Simulation summary

rhombohedral CaLa₄S₈Y₃ (R-3m)
functional: r2SCAN meta-GGA
interband ε2 at 0.5 eV: 40
interband ε2 at 0.75 eV: 9.7
interband ε2 at 1 eV: 4.0
interband ε2 at 1.25 eV: 2.3
interband ε2 at 1.5 eV: 1.7
interband ε2 at 2 eV: 1.9

tetragonal zinc(II) selenide (I4/m)
functional: r2SCAN meta-GGA
static dielectric constant κ: 8.4
experiment: ZnSe (F-43m): static permittivity = 9.2 (300 K)

orthorhombic AsKS₅Sn (Pbam), at 300 K
functional: r2SCAN+rVV10
median phonon mean free path for heat conduction: 6.8 nm
thermal-conductivity-weighted median phonon group velocity: 1.7 km/s
κ-weighted median phonon relaxation time: 3.6 ps

tetragonal ordered Sn₀.₂₅Si₀.₇₅ (P-4m2), at 0.5 GPa
functional: DFT (PBEsol)
remark: without LO-TO splitting
top zone-centre optical mode: 458 1/cm